First-principles data

Calculations on Pd4 Rb1 S2 (space group #65) with r²SCAN+rVV10 yield a conventional cell volume (14 atoms) of 270.1 Å³ and a volume per atom of 19.29 Å³.
Calculations on Ge2 Hf1 N8 Si3 (space group #8) with DFT-LDA yield a volume of the unit cell of 269.5 Å³ and a number of formula units Z of 2.
Calculations on Au1 P1 Sr1 (space group #194) with GGA-PBEsol yield a unit cell volume of 134.9 Å³ and a number of formula units Z of 2.
With WC, we obtain for As4 Mg1 Pb2 Zn1 (space group #82) a unit cell volume of 441.8 Å³ and a number of formula units Z of 2.
With optB88-vdW, we obtain for Bi1 Sb1 Se6 Sn2 (space group #146) a conventional cell volume (hexagonal axes) of 901.5 Å³, a number of atoms in the cell of 30 and a volume per atom of 30.05 Å³.
With r²SCAN+U+rVV10, we obtain for C1 Cu2 F2 O12 Si4 Zn1 (space group #2) a conventional cell volume (Z = 1) of 266.6 Å³.
With DFT-LDA, we obtain for In2 Rh1 (space group #225) a unit cell volume (12 atoms) of 241.2 Å³.
Calculations on Cd1 Si1 Ti2 (space group #139) with r2SCAN meta-GGA yield a conventional cell volume (32 atoms) of 520.9 Å³.
Calculations on PbGeSi4 (space group Cm) with PET-OMat-S (machine-learned potential) yield a volume of the conventional unit cell (12 atoms) of 285.1 Å³ and a volume per atom of 23.76 Å³.
Calculations on palladium monoselenide (PdSe) (space group #194) with PET-OMat-S (machine-learned potential) yield a unit-cell volume of 74.97 Å³, a number of formula units Z of 2 and a volume per atom of 18.74 Å³.
Calculations on Na1 O6 Sb1 Sr1 Zr1 (space group #216) with r2SCAN meta-GGA yield a volume of the conventional unit cell (40 atoms) of 524.8 Å³.
With r2SCAN meta-GGA, we obtain for K3LaBi2 (space group Ibam) a cell volume V of 1152 Å³ and a number of formula units Z of 4.
With rVV10, we obtain for Br3 Ge4 I5 (space group #8) a unit-cell volume of 821.1 Å³ and a number of formula units Z of 2.
Calculations on Ga1 H4 In1 K2 (space group #38) with PET-OMAD-S+D3(BJ) (machine-learned potential) yield a volume of the conventional unit cell (16 atoms) of 288.8 Å³ and a volume per atom of 18.05 Å³.
Calculations on Cu1 Lu1 O2 (space group #166) with HSE06 hybrid DFT yield a volume of the unit cell (hexagonal axes) of 176.1 Å³ and a number of formula units Z of 3.
With GGA-PBEsol, we obtain for Au1 Sb3 (space group #123) a volume of the conventional unit cell (4 atoms) of 105.1 Å³ and a volume per atom of 26.27 Å³.